Crystal  Symmetry  Theory  Total magnetic moment [μB/formula unit]
TiLi₃KO₄  I4₁/a, no. 88  r2SCAN+rVV10  0.00